Simulation summary

With the learned potential PET-OMATPES, at its own relaxed structure and not DFT's, we obtain for monoclinic cobalt sulfide (CoS₄) in Pm, no. 6 a MLIP-relaxed volume of 21.98 Å^3/atom, an energy of formation from structural optimisation using only a machine-learning force field of -0.246 eV per atom and an energy above hull after MLIP-only relaxation of 27 meV/atom. Calculations on tetragonal AsBa₂NaTe in P4/nmm, no. 129 with r2SCAN+rVV10 yield a ΔH_f of -1.44 eV per atom. With rev-vdW-DF2, we obtain for monoclinic F₆GeK₂Sn in Pm, no. 6 a D_calc of 3.29 g cm⁻³. Calculations on monoclinic copper magnesium bromide (Cu₃MgBr₅) in Cm, no. 8 with r2SCAN+rVV10 yield a calculated band gap E_g of 1.00 eV. Calculations on trigonal B₅BeP₃ in P3m1, no. 156 with GGA-PBE yield a D_calc of 2.84 g cm⁻³, a ΔE vs. competing phases of 121 meV/atom and a cohesive energy per atom of 5.27 eV per atom. With HSE, we obtain for M'-YTaO4 in P2/c a high-frequency dielectric constant of 4.07, a lowest zone-center optical phonon frequency of 116 cm-1 and a highest zone-centre vibrational frequency including the LO shift of 843 cm-1. With r2SCAN+rVV10, we obtain for orthorhombic OPb₄Se₃ in Pmmn, no. 59 a mean atomic volume of 27.2 Å^3/atom. Calculations on tetragonal niobium molybdenum tin hydride (Nb₂MoSnH₂) in P4₂/mmc, no. 131 with r²SCAN yield a D_calc of 8.64 g cm⁻³, a ΔE vs. competing phases of 92 meV/atom, a cohesive energy per atom of 4.53 eV per atom and a DOS at the Fermi level of 0.40 per eV per atom. With PBE+D3(BJ), we obtain for a free-standing 2D crystal of monoclinic BiSbTe₃ in C2/m, no. 12 (2 layers) a cleaving energy of 0.46 J/m^2. Calculations on rhombohedral O₉Te₄ in R3̄, no. 148 with r²SCAN yield a high-frequency dielectric constant of 4.65. Calculations on Cu Σ5(210) with Hf with VASP (PBEsol) yield an E_seg of -1.03 eV per solute, an embrittlement potency of -0.852 eV per solute, a segregation energy E_seg of the most weakly bound solute atom of -1.03 eV and a GB excess volume of 0.834 Å. Calculations on cubic scandium copper nitride (Sc₃CuN) in Pm3̄m, no. 221 with r2SCAN+rVV10 yield a mean atomic volume of 16.5 Å^3/atom. Calculations on cubic LaLuMg₂ intermetallic in Fm3̄m, no. 225 with anisotropic Eliashberg theory in PBEsol yield a superconducting transition temperature from anisotropic Eliashberg theory of 0.2 K. Calculations on orthorhombic Zr₃NiIr₂Bi₃ intermetallic in Imm2, no. 44 with GGA-PBEsol yield a mean atomic volume of 21.4 Å^3/atom. With HSE, we obtain for orthorhombic yttrium scandium aluminum nitride (YScAl₂N₄) in Pmm2, no. 25 a calculated band gap E_g of 1.83 eV. With r²SCAN, we obtain for SrCaPb2Te4 in P4/mmm a D_calc of 6.22 g cm⁻³, a ΔE vs. competing phases of 10 meV/atom and a cohesive energy per atom of 3.56 eV per atom.